Within r²SCAN, tetragonal PdPtSe₂ (P4₂/mmc, #131) is found to have a magnetic moment of 0.00 μB per formula unit.
GdCd11AsO8S3 (P1) was studied in r²SCAN (remark: the magnetic order is undecided), where its magnetic moment per formula unit equals 7.00 μB.
Within r²SCAN, rhombohedral Mg₇CuO₈ (R-3m, #166) (remark: another spin order may be lower) is found to have a net moment of 1.00 μB per formula unit.
InSbTe3 (Pnma) was studied in r2SCAN+rVV10, where its net moment equals 0.00 μB per formula unit.
tetragonal Fe₇Pt (I4/mmm, #139) was studied in vdW-DF2 (remark: another spin order may be lower), where its net magnetic moment per formula unit equals 18.69 μB.
Within r²SCAN, ZrTiTaB6 (P6mm) is found to have a total spin moment of 0.00 μB/formula unit.
Within r²SCAN, tetragonal Ca₅Ni₂P (I4/mcm, #140) is found to have a net moment per formula unit of 0.00 μB.
Within r²SCAN, hexagonal Ba₂Al₂GeSi (P-6m2, #187) is found to have a net magnetic moment per formula unit of 0.00 μB.
Within r²SCAN, tetragonal TlTe₂ (I4/mmm, #139) is found to have a total magnetic moment of 0.00 μB/formula unit.
monoclinic Sr₇Mo₄O₁₉ (C2/m, #12) was studied in HSEsol, where its magnetic moment equals 0.00 μB/formula unit.
FeN2 (Pnnm) was studied in LDA, where its magnetic moment per formula unit equals 0.00 μB.
orthorhombic CrMn₂C₂ (Pnma, #62) was studied in GGA-PBE, where its net magnetic moment per formula unit equals 0.00 μB.
Within r2SCAN+rVV10, tetragonal KOH·2H₂O (P4mm, #99) is found to have a magnetic moment of 0.00 μB/formula unit.
rhombohedral CdAl₄P₄Se (R3m, #160) was studied in r²SCAN, where its magnetic moment equals 0.00 μB per formula unit.
Within r2SCAN+rVV10, InAsSe3 (R-3) is found to have a magnetic moment per formula unit of 0.00 μB.
orthorhombic LaSi₃N₅ (P2₁2₁2₁, #19) was studied in r²SCAN, where its net magnetic moment equals 0.00 μB/formula unit.
Within r2SCAN+rVV10, TaIr5Al4 (P4/mmm) is found to have a net moment of 0.00 μB/formula unit.
orthorhombic Cr₂Co₄P₃ (Pnma, #62) was studied in r²SCAN, where its magnetic moment per formula unit equals 0.00 μB.
Within r2SCAN+rVV10, tetragonal RaAg₂GeS₄ (I-42m, #121) is found to have a magnetic moment of 0.00 μB/formula unit.
tetragonal VF₂ (P4₂/mnm, #136) was studied in LDA (remark: other calculations of this phase find no net moment), where its magnetic moment equals 3.0 μB per formula unit.
orthorhombic Ti₃NbO₈ (Cmmm, #65) was studied in HSE (remark: another spin order may be lower), where its magnetic moment equals 1.00 μB/formula unit.
monoclinic Tl₂NbBr₂Cl₄ (C2/m, #12) was studied in r2SCAN+rVV10, where its total magnetic moment equals 0.00 μB/formula unit.
WC-type MoN was studied in r²SCAN, where its total spin moment equals 0.00 μB per formula unit.
tetragonal LaCo₂Ge₂ (I4/mmm, #139) was studied in GGA-PBEsol, where its net moment equals 0.00 μB per formula unit.
trigonal PbMgGe₂Cl₁₄ (P-3, #147) was studied in vdW-DF-cx, where its net magnetic moment equals 0.00 μB per formula unit.
Within r2SCAN+D4, triclinic Bi(N₃)₃ (P-1, #2) is found to have a total spin moment of 0.00 μB/formula unit.
rhombohedral Na₂ZrBr₆ (R-3, #148) was studied in r2SCAN+rVV10, where its magnetic moment equals 0.00 μB per formula unit.
Within r²SCAN, triclinic Li₁₆CuTi₅Nb₂Si₈O₃₉(O₂) (P1, #1) is found to have a magnetic moment of 0.00 μB/formula unit.
orthorhombic Na₂V₂Br₅Cl (Amm2, #38) was studied in vdW-DF2 (remark: not the ground state), where its magnetic moment per formula unit equals 6.0 μB.
Within r²SCAN, tetragonal Hf₃W₅Si₂H₁₀ (P4mm, #99) is found to have a magnetic moment of 0.00 μB per formula unit.
rhombohedral Re₂Co₄TlGa (R-3m, #166) was studied in WC (remark: not the ground state), where its net moment per formula unit equals 3.34 μB.
Within r²SCAN, tetragonal GdUO₄ (I4₁/amd, #141) is found to have a net magnetic moment of 6.0 μB/formula unit.